{"formula": "Ir2Si/Si(111), with Ge segregated at the interface", "xc": "r²SCAN", "interface energy [J/m²]": -0.04}
{"formula": "K2CaTa2O7", "sg": "I4/mmm", "xc": "GGA-PBEsol", "lowest optical phonon at the zone centre (negative if imaginary) [cm⁻¹]": -97.59, "mean electronic relative permittivity": 4.175, "long-wavelength refractive index (mean over directions)": 2.043, "birefringence (extraordinary less ordinary index)": -0.129}
{"formula": "CaFeSnF6", "sg": "P4_2nm", "xc": "r²SCAN+U", "electron density of states mass [m_e]": 2.7, "effective density of conduction states at 300 K [per cm³]": 1.1e+20, "distance to the next conduction band of its spin [eV]": 0.00, "distance to the conduction bottom of the other spin [eV]": 0.02, "hole mass [m_e]": 17, "hole density of states mass [m_e]": 8.1}
{"formula": "cubic Lu2Ti2O7(110)/cubic InP(110)", "xc": "r²SCAN+rVV10", "work of separation [J/m²]": 0.429, "shortest distance across [Å]": 1.64, "interface dipole [eV]": -0.746}